La2MgAu4Ga3 (P-4m2, #115) | DFT-r2SCAN | energy above the convex hull: 35 meV/atom | E_coh: 3.92 eV/atom | total DOS at the Fermi energy: 0.57 per eV per atom | band value of the electronic specific heat coefficient: 13.4 mJ/(mol K²) | density: 10.12 g/cm³ | formation energy E_f calculated with spin–orbit coupling (SOC): -0.768 eV/atom
TaNb14Sb (P4/mmm, #123) | DFT-r2SCAN | energy above the convex hull: 48 meV/atom | E_coh: 6.34 eV/atom | total DOS at the Fermi energy: 1.10 per eV per atom | band value of the electronic specific heat coefficient: 41.4 mJ/(mol K²) | density: 9.11 g/cm³ | formation energy E_f calculated with spin–orbit coupling (SOC): -0.053 eV/atom
Ho4PdGa12 (Im-3m) | DFT-r2SCAN | energy above the convex hull: 0.0 meV/atom | total DOS at the Fermi energy: 0.18 per eV per atom | band value of the electronic specific heat coefficient: 7.1 mJ/(mol K²) | density: 8.57 g/cm³
PaFeSi (Cmcm, #63) | DFT-r2SCAN | energy above the convex hull: 0.0 meV/atom | E_coh: 5.71 eV/atom | total DOS at the Fermi energy: 0.66 per eV per atom | band value of the electronic specific heat coefficient: 4.68 mJ/(mol K²) | density: 10.14 g/cm³ | formation energy E_f calculated with spin–orbit coupling (SOC): -0.487 eV/atom
Ti6AuSb2 (P-62m, #189) | DFT-r2SCAN | energy above the convex hull: 56 meV/atom | E_coh: 4.53 eV/atom | total DOS at the Fermi energy: 0.74 per eV per atom | band value of the electronic specific heat coefficient: 15.75 mJ/(mol K²) | density: 7.31 g/cm³ | formation energy E_f calculated with spin–orbit coupling (SOC): -0.474 eV/atom
WMoTeSe2S (P3m1) | r2SCAN+rVV10 | energy above the convex hull: 80 meV/atom | E_coh: 4.80 eV/atom | total DOS at the Fermi energy: 0.05 per eV per atom | band value of the electronic specific heat coefficient: 0.78 mJ/(mol K²) | density: 7.83 g/cm³ | formation energy E_f calculated with spin–orbit coupling (SOC): -0.553 eV/atom
Gd2Cr3O12 (C2/c, #15) | harmonic phonons (r2SCAN, with PBEsol+U's Born charges) | upper bound over lower bound of the lowest forbidden phonon frequency range (DFT-r2SCAN, 1 if there is none): 1.14 | phonon zero-point energy computed with the r2SCAN functional: 75.1 meV/atom | r2SCAN vibrational entropy at 298 K: 343 J/(mol K) | harmonic heat capacity C_V at 298 K (r2SCAN): 306 J/(mol K)
Cs2AlTe3O12 (R-3m, #166) | DFT-r2SCAN | energy above the convex hull: 7 meV/atom | E_coh: 4.08 eV/atom | total DOS at the Fermi energy: 0.30 per eV per atom | band value of the electronic specific heat coefficient: 12.6 mJ/(mol K²) | density: 5.62 g/cm³ | formation energy E_f calculated with spin–orbit coupling (SOC): -1.520 eV/atom